r²SCAN gives Sc2Cr4Ga3C3 (scandium chromium gallium carbide) in C2/c, #15 an electrons per atom (filled shells, Ga 4p) of 2.4, a band centre from the Fermi level (filled shells, Ga 4p) of -3.50 eV, an electrons per atom (filled shells, C 2p) of 3.3 and a band centre from the Fermi level (filled shells, C 2p) of -4.00 eV. r²SCAN+U gives Y2CrTiO6 (yttrium chromium titanium oxide) in P21/c, #14 an electrons per atom (filled shells, Y 4d) of 1.2, a band centre from the valence band top (filled shells, Y 4d) of -5.46 eV, an electrons per atom (filled shells, Cr 3d) of 4.1, a band centre from the valence band top (filled shells, Cr 3d) of -3.96 eV, an electrons per atom (filled shells, Ti 3d) of 2.1 and a band centre from the valence band top (filled shells, Ti 3d) of -3.66 eV. r²SCAN predicts that Eu2Ti2O7 (europium titanium oxide) in Fd-3m, #227 has an electrons per atom (filled shells, O 2p) of 4.9 and a band centre from the valence band top (filled shells, O 2p) of -2.60 eV. r²SCAN predicts that K2PdF4 (potassium palladium fluoride) in C2/m, #12 has an electrons per atom (filled shells, K 3p) of 6.0, a band centre from the valence band top (filled shells, K 3p) of -11.47 eV, an electrons per atom (filled shells, Pd 4d) of 8.4, a band centre from the valence band top (filled shells, Pd 4d) of -1.06 eV, an electrons per atom (filled shells, F 2p) of 5.7 and a band centre from the valence band top (filled shells, F 2p) of -3.46 eV. r²SCAN gives Sr4Rh2Zn3 in C2/m an electrons per atom (filled shells, Rh 4d) of 9.0, a band centre from the Fermi level (filled shells, Rh 4d) of -1.96 eV, an electrons per atom (filled shells, Zn 3d) of 10 and a band centre from the Fermi level (filled shells, Zn 3d) of -7.15 eV. r²SCAN gives Ti6Au2ON in Fm-3m, #225 an electrons per atom (filled shells, N 2p) of 4.1 and a band centre from the Fermi level (filled shells, N 2p) of -5.64 eV. r²SCAN+rVV10 predicts that C16H38Br2N2O2 in P-1 has an electrons per atom (filled shells, N 2p) of 2.7, a band centre from the valence band top (filled shells, N 2p) of -6.03 eV, an electrons per atom (filled shells, Br 4p) of 5.7 and a band centre from the valence band top (filled shells, Br 4p) of -0.23 eV. r²SCAN gives Ba2Au6GaGe (barium gold gallium germanide) in Immm, #71 an electrons per atom (filled shells, Ga 4p) of 2.9, a band centre from the Fermi level (filled shells, Ga 4p) of -3.45 eV, an electrons per atom (filled shells, Ge 4s) of 1.6, a band centre from the Fermi level (filled shells, Ge 4s) of -9.55 eV, an electrons per atom (filled shells, Ge 4p) of 3.4 and a band centre from the Fermi level (filled shells, Ge 4p) of -3.96 eV.